r2SCAN meta-GGA gives PdPtSi2Ti2 in Pmn2_1 a conventional cell volume (12 atoms) of 176.9 Å³.